Crystal & Space group & Method & Result \\
\hline
InAlO$_3$ & R3c & PET-OMat-S (machine-learned potential) & lowest optical phonon at the zone centre (negative if imaginary) 138.8 cm⁻¹; mean lattice thermal conductivity at 300 K 9.239 W/(m K); lattice thermal conductivity across the c axis at 300 K 9.037 W/(m K); lattice thermal conductivity along the c axis at 300 K 9.643 W/(m K); mean lattice thermal conductivity at 300 K with a single isotope of each element 9.247 W/(m K) \\
K$_2$ZnCl$_4$ & Pna2$_1$ & r2SCAN+rVV10 & energy above hull 8 meV/atom; cohesive energy 3.21 eV/atom; density 2.47 g/cm³ \\
Ca$_2$MgSn$_3$Te$_6$ & C2/m & r2SCAN+rVV10 & distance to the next valence band 0.88 eV \\
C$_{18}$H$_{54}$B$_2$P$_2$Si$_4$ & P$\bar{1}$ & r2SCAN+rVV10 & field gradient Vzz (B) 0.99 ×10²¹ V/m²; field gradient's asymmetry (B) 0.17; quadrupole coupling size (B) 0.971 MHz; highest NQR line (B) 0.488 MHz; field gradient Vzz (P) -8.15 ×10²¹ V/m²; field gradient's asymmetry (P) 0.05 \\